Simulation summary

Compound	Symmetry	Method	Result
orthorhombic Pd2PtGe2	No. 36	r2SCAN	volume of the conventional unit cell (20 atoms) 319.4 Å³
orthorhombic Sc4NS3	No. 65	r2SCAN+rVV10	volume of the conventional unit cell 255.7 Å³; number of atoms in the cell 16
rhombohedral In6Te	No. 166	r2SCAN	volume of the conventional unit cell (hexagonal axes, Z = 6) 1519 Å³
orthorhombic InAg3O2	No. 51	MACE-MPA-0 (machine-learned potential)	volume of the conventional unit cell 231.2 Å³; number of formula units Z 2